Zn2CoBr6 [Ibam] by r2SCAN+U+rVV10 shifted to the HSE06 gap -> refractive index at long wavelengths 1.84, electronic permittivity 3.38, refractive index at 589 nm 1.88, birefringence at long wavelengths 0.035, birefringence at 589 nm 0.036, Abbe number 28
NaCa2MnBr8 [P2/m, no. 10] by r2SCAN+U+rVV10 -> nearest neighbours (Mn–Br) 2.50 Å, nearest neighbours (Ca–Br) 2.84 Å, nearest neighbours (Na–Br) 2.88 Å
NiC6N2H4Br2 [Pmc2_1, no. 26] by r2SCAN+rVV10 -> exfoliation energy 20.2 meV/Å², exfoliation energy 39 meV/atom, layer ionisation energy 4.83 eV, layer electron affinity 3.53 eV
C17H17FO2 [P-1, no. 2] by r2SCAN+rVV10 -> elastic constant (C45) -0.7 GPa, elastic constant (C46) 0.3 GPa, elastic constant (C56) -0.6 GPa
Sr2In12Ga [P4/nbm] by r2SCAN -> electrons per atom (filled shells, Ga 4p) 2.2, band centre from the Fermi level (filled shells, Ga 4p) -3.84 eV
ZnS(100) (F-43m)/CuAlTe2(001) (I-42d) by r2SCAN+rVV10 -> shortest distance across 2.23 Å
Y3InO [Ama2, no. 40] by r2SCAN+rVV10 -> electrons per atom (filled shells, Y 4d) 1.7, band centre from the Fermi level (filled shells, Y 4d) -2.04 eV, electrons per atom (filled shells, In 5s) 1.2, band centre from the Fermi level (filled shells, In 5s) -5.51 eV, electrons per atom (filled shells, In 5p) 2.7, band centre from the Fermi level (filled shells, In 5p) -1.53 eV
Sr2AlO3F [P4/nmm, no. 129], p-type carriers by r2SCAN + SOC -> highest power factor over relaxation time (300 K) 8.7 ×10¹⁰ W/(m K² s), highest power factor over relaxation time (600 K) 16 ×10¹⁰ W/(m K² s), highest power factor over relaxation time (900 K) 24 ×10¹⁰ W/(m K² s)
NbIrCuAl [P-43m, no. 215] by PBEsol -> energy of formation -0.39 eV/atom
Ga2Ti2O7 [P2_1/c, no. 14] by r2SCAN -> energy above hull 97 meV/atom, cohesive energy 5.84 eV/atom, density 4.18 g/cm³
aluminium oxychloride [Pca2_1, no. 29] by r2SCAN+rVV10 -> mean electron mass 0.50 m_e
Zr3O3N2 [Cm] by r2SCAN -> bulk over shear modulus 2.52, longitudinal sound speed 7.53 km/s, transverse sound speed 3.83 km/s, mean sound speed 4.29 km/s, Debye temperature 527 K, minimum lattice thermal conductivity 1.4 W/(m K)
LiAlTe2 [I-42d], N on Te's site, in the growth that favours it most by r2SCAN+rVV10 with HSE06 band edges (remark: further charges may be stable) -> formation energy with Fermi level at valence band top (charge 0) 3.17 eV, formation energy with Fermi level at valence band top (charge -1) 3.74 eV
VFe2Zn [P4/mmm, no. 123] by r2SCAN + SOC -> orbital moments (spins along c, V) -0.017 μB, orbital moments (spins along a, V) -0.024 μB
BaMn2O4(O2)2 [Fddd, no. 70] by HSE06 -> electronic permittivity 4.31, refractive index 2.08, birefringence 0.813, reflectance below the gap 0.122, electronic polarisability 18.5 Å³ per formula unit
CuTi4S8 [F-43m, no. 216] by r2SCAN -> electron phonon coupling lambda 0.50, three lowest branches share of lambda 12 %, superconducting temperature 1.5 K, superconducting temperature anisotropic 2.0 K, superconducting temperature by McMillan's formula 1.7 K, superconducting temperature by Allen and Dynes formula 1.8 K